Simulation summary

PBEsol run on RbGaF4 (space group P4/mmm) (remark: doubtful: two programs disagree under PBEsol) finished: unit cell volume (Z = 1) = 95.32 Å³, volume per atom = 15.89 Å³
r2SCAN run on Lu2PtN2 (space group I4/mmm) finished: unit cell volume = 139.6 Å³, number of atoms in the cell = 10, volume per atom = 13.96 Å³
PET-OMAD-S+D3(BJ) (machine-learned potential) run on Ruddlesden-Popper Ba2PbO4 (space group I4/mmm) finished: volume of the unit cell = 241.1 Å³, number of formula units Z = 2
PET-MAD-S 1.6 (machine-learned potential) run on Y4Au3Sb (space group I4/mmm) finished: cell volume V (Z = 2) = 385.1 Å³, volume per atom = 24.07 Å³
HSE12s run on LiGaGe (space group F-43m) finished: cell volume (12 atoms) = 212.4 Å³, volume per atom = 17.70 Å³
r²SCAN+rVV10 run on V2Fe (space group P-3m1) finished: volume of the conventional unit cell = 70.95 Å³, number of atoms in the cell = 6
r²SCAN+U run on Ba2CoO3 (space group Cmcm) finished: unit-cell volume = 451.4 Å³, number of atoms in the cell = 24
r2SCAN run on Nb9Mn4Ge (space group I4/mcm) finished: cell volume (Z = 4) = 922.3 Å³
PBEsol run on Mn2FePt4Ni4 (space group Immm) finished: volume of the conventional unit cell = 278.2 Å³, number of atoms in the cell = 22
PBE run on Ba2HfPbO6 (space group P4/mmm) finished: unit cell volume (Z = 1) = 155.6 Å³
r²SCAN+rVV10 run on K2Cu3S3 (space group P-62m) finished: unit cell volume = 186.9 Å³, number of atoms in the cell = 8
r2SCAN run on NiMn2TiO6 (space group R3) finished: cell volume (hexagonal axes) = 301.2 Å³, number of formula units Z = 3, volume per atom = 10.04 Å³
r2SCAN run on TiCoGe (space group Cmc21) finished: volume of the conventional unit cell (Z = 4) = 165.9 Å³, volume per atom = 13.82 Å³
r²SCAN+rVV10 run on KBi5S8 (space group Cm) finished: unit cell volume = 796.3 Å³, number of atoms in the cell = 28
r2SCAN run on ScTi2Ga4 (space group I4/mmm) finished: volume of the unit cell (Z = 2) = 235.5 Å³
r2SCAN run on VCrGeC (space group P63mc) finished: cell volume (Z = 2) = 94.96 Å³
r2SCAN run on SnGe3 (space group P-4m2) finished: unit cell volume = 103.3 Å³, number of atoms in the cell = 4
RPBE run on GaBPSb (space group P3m1) finished: unit cell volume = 80.45 Å³, number of formula units Z = 1, volume per atom = 20.11 Å³
MACE-MPA-0+D3(BJ) (machine-learned potential) run on W4S5Te3 (space group Cm) finished: cell volume = 483.6 Å³, number of formula units Z = 2
GFN1-xTB (tight binding) run on lonsdaleite (C) (space group P63/mmc) finished: conventional cell volume = 22.32 Å³, number of atoms in the cell = 4
WC run on B2 MgAg (space group Pm-3m) finished: unit-cell volume (Z = 1) = 35.50 Å³, volume per atom = 17.75 Å³
r2SCAN run on AuSiAs (space group Cmc21) finished: cell volume (Z = 4) = 277.6 Å³
PET-OMat-S (machine-learned potential) run on PtAs2O6 (space group P-31m) finished: volume of the unit cell = 101.1 Å³, number of atoms in the cell = 9, volume per atom = 11.24 Å³
PBEsol run on VCl3 (space group R-3) finished: volume of the unit cell (hexagonal axes) = 553.0 Å³, number of atoms in the cell = 24